SrRuPF (space group P4/nmm) by r²SCAN → CIELAB lightness L* 70, CIELAB red-green coordinate a* -1, CIELAB b* 6, C*_ab 6
Y3Sc2Al3 (space group Immm) by r²SCAN → shortest Sc–Al distance 2.90 angstrom, shortest Y–Al distance 3.12 angstrom
SrCa3Hf4Sb8 (space group R-3m) by r²SCAN → volume per atom 29 Å³/atom
KAlTe2 (space group C2/c) by GGA-PBEsol → enthalpy of formation -0.7 eV/atom
La2SeS2 (space group P-3m1), temperature: 300 by HSE06+D3 → BTE-calculated κ_latt in the direction of easiest heat flow at room temperature (DFT-HSE06) 5.01 W/(m·K), orientation-averaged phonon thermal conductivity at room temperature excluding phonon-isotope scattering (BTE with the HSE06 hybrid functional) 4.49 W/(m·K), four-phonon scattering fraction for heat-carrying phonons at room temperature (BTE, HSE06) 7.0 %, cutoff MFP giving half of the total lattice thermal conductivity at room temperature by the BTE with the HSE06 hybrid functional 33.6 nm, a-axis lattice thermal conductivity at room temperature (BTE, HSE06) 4.20 W/(m·K), bb component of the lattice thermal conductivity tensor at room temperature (BTE with HSE06 force constants) 4.20 W/(m·K)
TlAgMnCl6 (space group P312) by r2SCAN+U+rVV10 → effective mass of electrons 0.31 m₀
La4CoO8 (space group Cmmm) by r2SCAN + spin-orbit coupling → Co orbital moment for magnetization along the b axis -0.003 Bohr magnetons, local orbital moment on Co for spin quantisation along the a axis 0.029 Bohr magnetons
TaMo (space group P4/nmm) by r²SCAN → average Bader volume of Ta 16.0 Å^3, average Bader volume of Mo 17.3 Å^3
Sr3Rh6Bi5 (space group Pmmn) by r²SCAN → electronic DOS at the Fermi energy 0.63 per eV per atom
LaCoInO5 (space group P-1) by r2SCAN+U → enthalpy of formation -2.1 eV/atom
Sc6NiGa5 (space group Cmmm) by r²SCAN → electronic DOS at the Fermi energy 0.48 per eV per atom
La2Pt3CuZn4 (space group P-4m2) by r²SCAN → average Bader volume of La 21.4 Å^3, average Bader volume of Pt 25.1 Å^3, average Bader volume of Cu 15.6 Å^3, average Bader volume of Zn 14.1 Å^3